DFT results

Formula, Symmetry, Case, Theory, Result
RuRh2(001) slab, I4/mmm, 11.3 Å thick, HSE06, D(E) averaged from about 0.2 eV below to about 0.2 eV above E_F 0.785 states/eV per atom
ordered In1.5Ga0.5O3, R-3, -, r²SCAN, maximum phonon wavenumber 677 1/cm; average phonon frequency ⟨ω⟩ 339 1/cm; first-moment Debye temperature 651 K; largest phonon band gap 10 1/cm; energy of zero-point lattice vibrations 63.1 meV atom⁻¹; constant-volume specific heat capacity at 298 K 0.383 kJ/(kg K)
Ag3PSe4, Pmn21, "Bi substituting for Se (site 1 of 3), 1 in 16", GGA-PBEsol, a-axis lattice constant 7.704 Å; unit-cell edge length b 7.409 Å; unit cell dimension c 6.512 Å; mean dopant–nearest-neighbour distance 2.672 Å; atomic volume change ΔΩ/Ω_0 -0.243 %
Cd3S2Te, C2/c, -, r²SCAN, cell volume per atom 23.0 Å³/atom
MgAg2SiS4, I-42m, -, r²SCAN, minimum optical phonon frequency ω_min at the Γ point (imaginary modes negative) 50.45 1/cm; average high-frequency dielectric constant 5.277; zero-frequency electronic refractive index (directional average) 2.297; linear birefringence (e-ray index minus o-ray index) 0.144
Pb2CdSnTe4, R-3m, -, GGA-PBEsol, bulk modulus K 48 GPa
cubic InSb(110)/cubic TlBr(110) heterojunction, -, -, r2SCAN+rVV10 with HSE06 band edges, VBO (InSb − TlBr) 1.71 eV
Na2UW2O10, P-1, -, r²SCAN, avg. Bader vol. (Na) 8.8 Å3; avg. Bader vol. (U) 14.2 Å3; avg. Bader vol. (W) 9.1 Å3; avg. Bader vol. (O) 15.4 Å3